Calculated properties

Compound	Space group	Method	Unit cell volume (6 atoms) [Å³]
SrLiAs	No. 194	MACE-MPA-0 (machine-learned potential)	143.3